DFT results

## monoclinic WK$_2$O$_2$F$_4$ (No. 12)
r2SCAN shifted to the HSE06 gap results
long-wavelength index of refraction: 1.69
ε$_{inf}$: 2.86
index of refraction n for 589 nm light: 1.72
static electronic birefringence: 0.351
birefringence value (Δn) at λ = 589 nm: 0.389
Abbe number (ν$_d$): 33

## tetragonal BaAtF (No. 129)
r2SCAN+rVV10 shifted to the HSE06 gap results
long-wavelength index of refraction: 2.00
ε$_{inf}$: 4.02
index of refraction n for 589 nm light: 2.07
static electronic birefringence: 0.023
birefringence value (Δn) at λ = 589 nm: 0.024
Abbe number (ν$_d$): 24

## monoclinic GaRa$_2$GeN (No. 11)
r2SCAN+rVV10 shifted to the HSE06 gap results
long-wavelength index of refraction: 3.72
ε$_{inf}$: 13.9
index of refraction n for 589 nm light: 3.16
static electronic birefringence: 1.380
birefringence value (Δn) at λ = 589 nm: 0.570
direct absorption onset at α = 1 μm⁻¹: 0.75 eV

## Ba2InIrO6 (C2/m)
r2SCAN shifted to the HSE06 gap results
long-wavelength index of refraction: 2.81
ε$_{inf}$: 7.90
index of refraction n for 589 nm light: 1.55
static electronic birefringence: 0.433
birefringence value (Δn) at λ = 589 nm: 0.585
direct absorption onset at α = 1 μm⁻¹: 1.23 eV

## monoclinic SrBaSiSe$_4$ (No. 11)
r2SCAN+rVV10 shifted to the HSE06 gap results
long-wavelength index of refraction: 2.32
ε$_{inf}$: 5.38
index of refraction n for 589 nm light: 2.44
static electronic birefringence: 0.049
birefringence value (Δn) at λ = 589 nm: 0.057
Abbe number (ν$_d$): 15

## tetragonal calcium hydride bromide (CaHBr) (No. 129)
r2SCAN+rVV10 shifted to the HSE06 gap results
long-wavelength index of refraction: 1.92
ε$_{inf}$: 3.67
index of refraction n for 589 nm light: 1.96
static electronic birefringence: 0.012
birefringence value (Δn) at λ = 589 nm: 0.007
Abbe number (ν$_d$): 30

## triclinic C$_{11}$H$_{12}$N$_4$O$_8$Zn$_2$ (No. 2)
r2SCAN+rVV10 shifted to the HSE06 gap results
long-wavelength index of refraction: 1.75
ε$_{inf}$: 3.05
index of refraction n for 589 nm light: 1.79
static electronic birefringence: 0.332
birefringence value (Δn) at λ = 589 nm: 0.368
Abbe number (ν$_d$): 22

## orthorhombic MgCuCsF$_6$ (No. 74)
r2SCAN shifted to the HSE06 gap results
long-wavelength index of refraction: 1.59
ε$_{inf}$: 2.54
index of refraction n for 589 nm light: 1.64
static electronic birefringence: 0.057
birefringence value (Δn) at λ = 589 nm: 0.080
Abbe number (ν$_d$): 17

## triclinic VKBr$_4$ (No. 2)
r2SCAN+U+rVV10 shifted to the HSE06 gap results
long-wavelength index of refraction: 1.96
ε$_{inf}$: 3.82
index of refraction n for 589 nm light: 2.08
static electronic birefringence: 0.191
birefringence value (Δn) at λ = 589 nm: 0.303
direct absorption onset at α = 1 μm⁻¹: 2.47 eV

## monoclinic PdCdCl$_4$ (No. 14)
r2SCAN+rVV10 shifted to the HSE06 gap results
long-wavelength index of refraction: 2.04
ε$_{inf}$: 4.18
index of refraction n for 589 nm light: 2.15
static electronic birefringence: 0.169
birefringence value (Δn) at λ = 589 nm: 0.197
direct absorption onset at α = 1 μm⁻¹: 2.70 eV

## tetragonal PaFeCoO$_6$ (No. 102)
r2SCAN+U shifted to the HSE06 gap results
long-wavelength index of refraction: 2.76
ε$_{inf}$: 7.62
index of refraction n for 589 nm light: 3.16
static electronic birefringence: 0.020
birefringence value (Δn) at λ = 589 nm: 0.411
direct absorption onset at α = 1 μm⁻¹: 1.79 eV

## monoclinic Sr$_3$Li$_4$Si$_2$N$_6$ (No. 12)
r2SCAN shifted to the HSE06 gap results
long-wavelength index of refraction: 2.12
ε$_{inf}$: 4.50
index of refraction n for 589 nm light: 2.19
static electronic birefringence: 0.068
birefringence value (Δn) at λ = 589 nm: 0.098
Abbe number (ν$_d$): 20

## monoclinic ThAg$_2$Ba$_2$Se$_5$ (No. 12)
r2SCAN+rVV10 shifted to the HSE06 gap results
long-wavelength index of refraction: 2.56
ε$_{inf}$: 6.56
index of refraction n for 589 nm light: 2.79
static electronic birefringence: 0.065
birefringence value (Δn) at λ = 589 nm: 0.103
direct absorption onset at α = 1 μm⁻¹: 1.99 eV

## orthorhombic ScFeBa$_2$O$_5$ (No. 36)
r2SCAN+U shifted to the HSE06 gap results
long-wavelength index of refraction: 1.97
ε$_{inf}$: 3.88
index of refraction n for 589 nm light: 2.01
static electronic birefringence: 0.062
birefringence value (Δn) at λ = 589 nm: 0.069
Abbe number (ν$_d$): 29